Simulation summary

compound  symmetry  case  functional  remark  result  experiment
RaCaSn  Pnma  -  r2SCAN shifted to the HSE06 gap  -  n∞ 3.80; ε∞ 14.4; 589 nm refractive index 3.62; long-wavelength birefringence 0.127; birefringence value (Δn) at λ = 589 nm 0.157; photon energy at which the direct absorption coefficient reaches 1 μm⁻¹ 0.73 eV  -
ZnSnP2(101)/ZnGeP2(101) interface  -  -  r2SCAN+rVV10  not checked against measurements  VBO (ZnSnP2 relative to ZnGeP2) 0.05 eV; CBO (ZnSnP2 relative to ZnGeP2) -0.06 eV  -
Fe3NiAl4  P4/mmm  -  r2SCAN  -  colour parameter L* 77; a* (CIELAB colour) 3; color parameter b* 4; C* (CIELAB color) 5  -
CaMgSn  Pnma  -  r2SCAN  -  plasma frequency ωp 0.44 eV; RMS Fermi velocity 2.47 ×10⁵ m/s; electrical resistivity times electron MFP 681 ×10⁻¹⁶ Ω m²; minimum unscreened plasma frequency 0.35 eV; largest intraband plasma frequency 0.50 eV; ρ × λ (best axis) 579 ×10⁻¹⁶ Ω m²  -
LiPd3Al  Cmcm  -  r2SCAN  -  unscreened free-electron (Drude) plasma energy 6.20 eV; smallest eigenvalue of the unscreened plasma frequency tensor 5.99 eV; lowest bulk plasmon energy 16.68 eV; plasmonic quality factor −ε1/ε2 at 633 nm 0.75; αs (opaque sample) 32 %; daylight transmittance of a 10 nm film 35 %  -
Nb2Ru3Ga  P4/mmm  -  r2SCAN  -  second-order elastic constant C11 296 GPa; second-order elastic constant C12 221 GPa; second-order elastic constant C13 190 GPa; second-order elastic constant C33 367 GPa; second-order elastic constant C44 88.6 GPa; second-order elastic constant C66 111 GPa  -
Lu2Cu2In  P4/mbm  -  r2SCAN  metallic, and in good metals electrons carry most of the heat  κel at 300 K from the Wiedemann–Franz relation 25 W/mK; K/G 2.03; longitudinal speed of sound 3.78 km s⁻¹; shear-wave speed cs 2.06 km s⁻¹; average elastic wave velocity vm 2.30 km s⁻¹; TD 254 K; lower limit of lattice thermal conductivity 0.60 W/mK  -
V4N5  P63/mmc  -  PBEsol  -  formation energy from the elements -1.14 eV/atom  -
ZrWRh6  P4/mmm  -  r2SCAN  -  colour parameter L* 84; a* (CIELAB colour) 1; color parameter b* 2; C* (CIELAB color) 2  -
Sr3Al3Ge2SbO14  P321  conduction electrons  HSE06 + SOC  -  Seebeck coefficient S at T = 900 K and doping concentration 1e+18 cm⁻³ -529 uV/K; Seebeck coefficient S at T = 900 K and doping concentration 1e+19 cm⁻³ -333 uV/K; Seebeck coefficient S at T = 900 K and doping concentration 1e+20 cm⁻³ -152 uV/K  -
TiCoGe  P-62m  -  r2SCAN  -  reflection dip wavelength λ_dip 500 nm; dip reflectance 53 %  -
BaMgF4  Cmc2_1  -  PBE  -  B0 57 GPa  bulk modulus = 60.65 GPa (orthorhombic, 293 K, adiabatic, Hill average of single-crystal constants, ultrasonic pulse)
diamond cubic Si  Fd-3m  (As_Si + P_Si) complex  HSE06  shallow levels aren't counted  upper limit of the stable charge-state range 2 e; lowest stable q 0 e  -
RbNaCdSe2  I-4m2  -  PBEsol+D3  -  formation energy from the elements -1.05 eV/atom  -
BaNb2O4  Pbcm  -  r2SCAN + SOC  The undoped crystal's own electrons and holes change the coefficient by 10 μV/K or more up to 10¹⁸ per cm³ at 900 K, and the second set's often at heavier doping and lower temperature too. Those values hang on the gap, and on giving electrons and holes the same relaxation time. r2SCAN usually makes a gap too narrow  a-axis Seebeck coefficient αa (undoped, T = 600 K) 243 uV/K; a-axis Seebeck coefficient αa (undoped, T = 900 K) 136 uV/K; intrinsic b-axis thermopower at 600 K 444 uV/K; intrinsic b-axis thermopower at 900 K 272 uV/K; c-axis Seebeck coefficient αc (undoped, T = 600 K) 269 uV/K; c-axis Seebeck coefficient αc (undoped, T = 900 K) 158 uV/K  -
YSc2InN4  P2/m  -  r2SCAN  -  volume 12.6 Å³/atom  -
Cu3MnO6  Cmmm  -  r2SCAN+U  -  K/G 2.89; longitudinal speed of sound 6.85 km s⁻¹; shear-wave speed cs 3.33 km s⁻¹; average elastic wave velocity vm 3.74 km s⁻¹; TD 519 K; lower limit of lattice thermal conductivity 1.6 W/mK  -
VFe4Sn  F-43m  -  r2SCAN  -  magnetic moment on the vanadium atom -2.15 Bohr magnetons; magnetic moment on the iron atom 2.82 Bohr magnetons  -
V5Ga2Ge  I4/mcm  -  r2SCAN  -  volume 14.1 Å³/atom  -
Y3ZrO  Pm-3m  -  PET-OMAD-S (machine-learned potential)  without LO-TO splitting  highest-frequency Γ mode without LO–TO splitting 357 1/cm  -
CuPd(110) on TiC(001) (rock salt structure)  -  -  r2SCAN+rVV10  -  interfacial cleavage energy 2.73 J/m^2; work of adhesion (limited to the metal's work of cohesion) 2.73 J/m^2; contact angle (CA) 66 deg; interfacial separation 2.06 Å  -
GaSb-I  -  point defect Sn_Sb  r2SCAN+rVV10 with HSE06 band edges  -  ε(0/-) − Ev 0.02 eV; Ec − ε(0/-) 0.86 eV  -
Ba2PuO2(PO4)2  C2/m  -  r2SCAN shifted to the HSE06 gap  -  photon energy at which the direct absorption coefficient reaches 1 μm⁻¹ 3.29 eV; theoretical absorption onset relative to the band gap 0.20 eV; photon energy at which the direct absorption coefficient reaches 10 μm⁻¹ 3.61 eV; coefficient of direct absorption for 589 nm light 0.00 per μm; ideal solar cell efficiency for a 0.5 μm thick absorber with direct absorption only 2.1 %  -
NaPtF6  R-3  -  r2SCAN  -  volume 14.2 Å³/atom  -